DFT results

- Ta4NbVC3 (P3m1): MACE-MPA-0 (machine-learned potential) volume of the conventional unit cell (9 atoms) 121.0 Å³
- γ-In2Se3 (P61): HSE06+D3 volume of the conventional unit cell 827.1 Å³, number of formula units Z 6, volume per atom 27.57 Å³
- LuCrO4 (I41/amd): r²SCAN volume of the conventional unit cell 302.4 Å³, number of atoms in the cell 24, volume per atom 12.60 Å³
- In4S5 (R-3m): r2SCAN+rVV10 volume of the conventional unit cell (hexagonal axes, Z = 3) 598.6 Å³
- FrLuSe2 (P63/mmc): PET-MAD-S 1.6 (machine-learned potential) volume of the conventional unit cell 260.4 Å³, number of formula units Z 2
- In5N4P (R3m): r²SCAN volume of the conventional unit cell (hexagonal axes, 30 atoms) 520.2 Å³
- Zn5Se4I2 (P-4m2): optB86b-vdW volume of the conventional unit cell (11 atoms) 290.6 Å³
- Ca3GaAs3 (Pnma): r²SCAN volume of the conventional unit cell 687.4 Å³, number of atoms in the cell 28, volume per atom 24.55 Å³
- GaB2NAs2 (P3m1): r²SCAN volume of the conventional unit cell 78.78 Å³, number of formula units Z 1
- Pt11GeS24 (R-3): rev-vdW-DF2 volume of the conventional unit cell (hexagonal axes) 2002 Å³, number of atoms in the cell 108, volume per atom 18.54 Å³
- Tl2ReCl2Br4 (C2/m): r²SCAN (remark: not the ground state) volume of the conventional unit cell 538.7 Å³, number of atoms in the cell 18, volume per atom 29.93 Å³
- RbAgAu6S4 (Cm): PBE volume of the conventional unit cell (24 atoms) 670.0 Å³